| Crystal | Space group | System | Functional | Remark | Result | experiment |
|---|---|---|---|---|---|---|
| strontium cyanate | R3c, rhombohedral | oxygen vacancy, site 18b, x/a = 0.17, y/b = 0.42, z/c = 0.54 | r2SCAN with HSE06 band edges | further charges may be stable | zero-phonon energy for electron capture at a centre of charge +1 3.30 eV; structural relaxation energy after a defect of charge +1 captures an electron 1.66 eV; mean phonon energy ħω for electron capture at q = +1 110 meV; classical nonradiative multiphonon (NMP) barrier for electron capture in charge state +1 0.40 eV; emission maximum assuming radiative electron capture by a center of charge +1 1.64 eV; luminescence band width at 300 K for capture of an electron by the defect with charge +1 1.02 eV | - |
| HfTiZnN | P2/c | 2 + 2 superlattice | PBEsol | - | calculated bandgap energy 0.0 eV | - |
| BaLaAuTe2S | Cmcm | (011) surface, ending in Au over Te, from the bulk band edges | HSE06 | - | valence band maximum below the vacuum level 5.4 eV | - |
| LaGaTe2 (lanthanum gallium telluride) | P2_1/m, monoclinic | T/K = 300 | r2SCAN+rVV10 | - | κL 1.1 W/m-K; lattice contribution to thermal conductivity in the isotopically pure limit 1.1 W/m-K; lattice thermal conductivity at a grain size of 100 nm 0.77 W/m-K; thermal diffusivity of the lattice 0.79 mm²/s; volumetric heat capacity at constant volume 1.38 MJ/(m³ K); anharmonic phonon linewidth as a percentage of phonon frequency (weighted by heat capacity) 7.9 | - |
| BaMnSe3 (barium manganese selenide) | C2/c, monoclinic | - | r2SCAN+rVV10 shifted to the HSE06 gap | - | long-wavelength index of refraction 4.40; high-frequency dielectric constant ε∞ 19.4; n at 589 nm 3.04; long-wavelength birefringence 1.057; Δn(589 nm) 0.529; E_onset (direct absorption, α = 1/μm) 0.22 eV | - |
| BaLa2MnS5 (barium lanthanum manganese sulfide) | I4/mcm, tetragonal | (101) slab, terminated by a half-occupied layer of S over S and La | r2SCAN | - | magnetic moment within the atomic spheres of the uppermost Mn atoms 4.00 μ_B | - |
| In1 P1 S3 Se1 | P1, triclinic | - | r2SCAN+rVV10 | - | distance to the convex hull 26 meV atom⁻¹; cohesive energy 3.47 eV/atom; theoretical density 3.55 g/cm^3 | - |
| MAX-phase niobium germanium carbide | - | - | r2SCAN | - | theoretical density 7.82 g/cm^3; formation energy with respect to competing phases -7 meV atom⁻¹; cohesive energy 6.69 eV/atom; Fermi-level density of states 0.33 per eV per atom | density = 7.7 g/cm³ (theoretical density from lattice parameters) |
| Ba1 C1 Cl1 N1 S1 | P2_1/m, monoclinic | - | r2SCAN | - | abs(CQ) for S 36.1 MHz; position of the highest-frequency peak in the sulfur NQR spectrum 18.0 MHz; Vzz(Cl) 0.99 ×10²¹ V/m²; Cl quadrupolar asymmetry parameter ηQ 0.43; abs(CQ) for Cl 1.96 MHz; position of the highest-frequency peak in the chlorine NQR spectrum 1.01 MHz | - |
| Sr3ScBi3 intermetallic | C2/m, monoclinic | - | r2SCAN+rVV10 | - | volume 39 Å³ per atom | - |
| TiSn3O8 (titanium tin oxide) | Immm, orthorhombic | tin interstitial | r2SCAN with HSE06 band edges | further charges may be stable | E_CBM - E(4+/3+) 1.15 eV | - |
| Sn2VF6 | C2/m | - | r2SCAN+U+rVV10 | - | bulk modulus K 34 GPa | - |